First-principles data

Formula & Symmetry & System & Theory & 900 K Seebeck coefficient when doped to 1e+18 carriers per cubic centimeter [uV/K] & 900 K Seebeck coefficient when doped to 1e+19 carriers per cubic centimeter [uV/K] & 900 K Seebeck coefficient when doped to 1e+20 carriers per cubic centimeter [uV/K] & 900 K Seebeck coefficient when doped to 1e+21 carriers per cubic centimeter [uV/K] \\
\hline
calciotantite (CaO$_{11}$Ta$_{4}$) & - & p-type transport & HSE06 with spin–orbit coupling & 775 & 577 & 381 & 200 \\
InAsF6 & R-3 & electrons & HSE06 with spin–orbit coupling & -704 & -505 & -310 & -133 \\
CoPSe & Pbca & electrons in the conduction band & HSE06 with spin–orbit coupling & -738 & -542 & -350 & -191 \\
C$_{5}$H$_{5}$N$_{2}$NaO$_{4}$ & P-1 & p-type transport & HSE06 with spin–orbit coupling & 744 & 545 & 347 & 154 \\